| formula | space group | method | remark | result |
|---|---|---|---|---|
| Sc8CN3 | R-3m | r2SCAN | - | total magnetic moment 0.00 μB/formula unit |
| MnB2 | P6/mmm, hexagonal | LDA | not the ground state | total magnetic moment 1.63 μB per formula unit |
| Fe2Co2RhIr3 | P4/mmm, tetragonal | r2SCAN | - | total spin moment per formula unit 15.35 μB |
| B2 CoSi | - | PBEsol | - | magnetic moment 0.48 μB/formula unit |
| CrMoOF4 | P-1, triclinic | r2SCAN+U | - | magnetic moment 0.00 μB per formula unit |
| LaLu(CN2)3 | R3c, rhombohedral | r2SCAN | - | magnetic moment 0.00 μB per formula unit |
| Cs2SnSe3 | C2/m, monoclinic | r2SCAN+rVV10 | - | net magnetic moment 0.00 μB per formula unit |
| HfZrMn4 | P63mc, hexagonal | PBE | other calculations of this phase find no net moment | total magnetic moment per formula unit 2.14 μB |
| PtScN | P4/nmm, tetragonal | r2SCAN | - | total spin moment per formula unit 0.00 μB |
| CaUO4 | Pca21, orthorhombic | r2SCAN | - | net magnetic moment 0.00 μB/formula unit |
| cubic RbNiF3 | Pm-3m | PBE+U | - | magnetic moment 0.00 μB/formula unit |
| B2 PdCu | - | r2SCAN | - | net magnetic moment 0.00 μB/formula unit |
| Cu3BO6 | Pnma, orthorhombic | r2SCAN | the magnetic order is undecided | total spin moment 2.0 μB/formula unit |
| LaPdIn | P-62m, hexagonal | r2SCAN+rVV10 | - | magnetic moment per formula unit 0.00 μB |
| Ba2RuCoO6 | Fm-3m, cubic | PBEsol+SOC | another spin order may be lower | M_tot 5.27 μB per formula unit |
| Mn2ZnS3 | Immm | SCAN | not the ground state | total magnetic moment per formula unit 9.90 μB |